Calculated properties

| formula | symmetry | functional | result |
|---|---|---|---|
| MgGa₂Se₄ | P4̄2m, No. 111 | HSE | volume of the conventional unit cell (7 atoms) 179.0 Å³ |
| SnGeSi₂O₈ | Cmm2, No. 35 | SevenNet-0+D3(BJ) (machine-learned potential) | volume of the conventional unit cell 224.7 Å³; number of formula units Z 2 |
| CdO | I4/mcm, No. 140 | r²SCAN | volume of the conventional unit cell (16 atoms) 274.7 Å³; volume per atom 17.17 Å³ |
| BaLaGa₂O₆ | Fm3̄m, No. 225 | GGA-PBEsol | volume of the conventional unit cell 482.0 Å³; number of formula units Z 4 |
| ZnPbNP | P3m1, No. 156 | SevenNet-l3i5 (machine-learned potential) | volume of the conventional unit cell 78.01 Å³; number of atoms in the cell 4; volume per atom 19.50 Å³ |
| Ta₂WMn | Pmma, No. 51 | r²SCAN | volume of the conventional unit cell 124.4 Å³; number of formula units Z 2 |
| GeSiO4 | Cmmm | GGA-PBEsol | volume of the conventional unit cell 103.4 Å³; number of atoms in the cell 12 |
| Zr₃Rh₂AuAl₃ | P6̄2m, No. 189 | HSE | volume of the conventional unit cell 157.8 Å³; number of formula units Z 1 |
| LiIr₂Sn | Fm3̄m, No. 225 | PET-MAD-S 1.6 (machine-learned potential) | volume of the conventional unit cell (Z = 4) 233.5 Å³ |
| Al₂InGaO₆ | R3, No. 146 | SevenNet-0+D3(BJ) (machine-learned potential) | volume of the conventional unit cell (hexagonal axes) 293.6 Å³; number of formula units Z 3; volume per atom 9.787 Å³ |
| Rb₃BP₂ | C2/c, No. 15 | r2SCAN+rVV10 | volume of the conventional unit cell (24 atoms) 764.4 Å³ |
| AuAgHg₂ | Pmm2, No. 25 | PET-OMAD-S (machine-learned potential) | volume of the conventional unit cell 74.74 Å³; number of atoms in the cell 4 |
| LiMnP | P4/nmm, No. 129 | r²SCAN | volume of the conventional unit cell 94.68 Å³; number of formula units Z 2 |
| ilmenite-type NaNbO₃ | R3̄, No. 148 | LDA | volume of the conventional unit cell (hexagonal axes) 366.9 Å³; number of formula units Z 6; volume per atom 12.23 Å³ |
| Sc₃ZnGa₃Ge₂ | P6̄2m, No. 189 | GGA-PBEsol | volume of the conventional unit cell 154.8 Å³; number of atoms in the cell 9 |
| CdZnS₂ | P3m1, No. 156 | PET-MAD-S 1.6 (machine-learned potential) | volume of the conventional unit cell 89.50 Å³; number of atoms in the cell 4; volume per atom 22.38 Å³ |
| CsCd₄P₂As | P4/mmm, No. 123 | GGA-PBEsol | volume of the conventional unit cell 206.7 Å³; number of formula units Z 1 |
| Ti₃Mo₂Si₃ | P6₃/mcm, No. 193 | r²SCAN | volume of the conventional unit cell (Z = 2) 240.6 Å³; volume per atom 15.04 Å³ |
| BaB₃C₂N | Pmma, No. 51 | r²SCAN | volume of the conventional unit cell 184.1 Å³; number of atoms in the cell 14 |
| Tl₂TiO₅ | Pnma, No. 62 | r2SCANh | volume of the conventional unit cell (32 atoms) 406.1 Å³ |
| L10 NiFe | P4/mmm | GGA-PBEsol | volume of the conventional unit cell 21.50 Å³; number of atoms in the cell 2; volume per atom 10.75 Å³ |
| DyThNi₃P₃O | P4/nmm, No. 129 | r²SCAN | volume of the conventional unit cell 259.9 Å³; number of atoms in the cell 18 |
| NaInTe2 | I-42d | r2SCAN+rVV10 | volume of the conventional unit cell 595.5 Å³; number of formula units Z 4 |
| MnF₂ | P4₂/nmc, No. 137 | r2SCAN+U | volume of the conventional unit cell 70.26 Å³; number of formula units Z 2; volume per atom 11.71 Å³ |
| Cd2GeSe4 | I-42m | r²SCAN | volume of the conventional unit cell (14 atoms) 402.0 Å³; volume per atom 28.72 Å³ |
| zircon-type ScVO₄ | I4₁/amd, No. 141 | HSE | volume of the conventional unit cell 281.6 Å³; number of formula units Z 4 |
| CaSrF2 | C2/m | r²SCAN | volume of the conventional unit cell 178.7 Å³; number of formula units Z 2 |
| ZnMg | P4/mmm, No. 123 | GGA-PBEsol | volume of the conventional unit cell (2 atoms) 34.49 Å³ |
| Ag₂Au₂SnPbO₄ | C2, No. 5 | MACE-MPA-0 (machine-learned potential) | volume of the conventional unit cell (20 atoms) 362.1 Å³ |
| In4NSb3 | Pmm2 | r2SCAN+D3(BJ)-ATM | volume of the conventional unit cell (8 atoms) 229.6 Å³ |
| HfSn₆S₈ | Fm3̄m, No. 225 | r²SCAN | volume of the conventional unit cell (60 atoms) 1516 Å³ |
| Cu4Ni2InSn | Imma | HSE | volume of the conventional unit cell (32 atoms) 439.3 Å³; volume per atom 13.73 Å³ |